Simulation summary

DFT (r2SCAN) predicts that tetragonal Ti$_3$Mn$_2$Rh (space group P4/mmm) has a λ$_{dip}$ (reflectance) of 490 nm and a reflectance R(λ$_{dip}$) of 51 %.
DFT (r2SCAN) gives Rb5YbO4 (space group Pmmn) a mean atomic volume of 24.6 Å³ per atom.
DFT (r2SCAN) predicts that Ba2MnZrS6 (space group P21/c) has a Ba 5p orbital occupancy per atom of 6.0, a band center ε_5p − E$_F$ of occupied Ba states of -11.94 eV, a Mn 3d orbital occupancy per atom of 5.3, a band center ε_3d − E$_F$ of occupied Mn states of -3.50 eV, a Zr 4d orbital occupancy per atom of 2.8 and a S 3p orbital occupancy per atom of 4.9.
HSE06 + spin-orbit coupling predicts that conduction electrons in orthorhombic Sr$_2$YAlS$_5$ (space group Cmc2$_1$) has an absolute Seebeck coefficient S(T = 300 K) at doping level N = 1e+18 cm⁻³ of -424 μV K⁻¹, an absolute Seebeck coefficient S(T = 300 K) at doping level N = 1e+19 cm⁻³ of -232 μV K⁻¹ and an absolute Seebeck coefficient S(T = 300 K) at doping level N = 1e+20 cm⁻³ of -83 μV K⁻¹.
r2SCAN+rVV10 gives monoclinic In$_4$SiS$_4$ (space group Cc) a Pugh ratio (K/G) of 2.25, a longitudinal sound velocity v$_L$ of 2.92 km/s, a shear-wave speed c$_s$ of 1.54 km/s, a mean sound speed of 1.73 km/s, a Θ$_D$ of 175 K and a minimum phonon thermal conductivity of 0.39 W/m-K.
r2SCAN+rVV10 gives monoclinic Rb$_2$N$_2$Te (space group C2/c) a formation energy from the elements of -0.77 eV atom⁻¹.
r2SCAN+rVV10 gives monoclinic Cs$_2$UO$_2$Se$_2$ (space group C2/m) a m$_e$* of 9.20 m_e.
r2SCAN+rVV10 predicts that monoclinic C$_6$H$_8$CdN$_{10}$S$_2$ (space group P2$_1$/c) has an elastic stiffness constant C$_{44}$ of 8.7 GPa, an elastic stiffness constant C$_{55}$ of 6.1 GPa, an elastic stiffness constant C$_{66}$ of 12.8 GPa, an elastic stiffness constant C$_{15}$ of 4.3 GPa, an elastic stiffness constant C$_{25}$ of -1.3 GPa and an elastic stiffness constant C$_{35}$ of 1.4 GPa.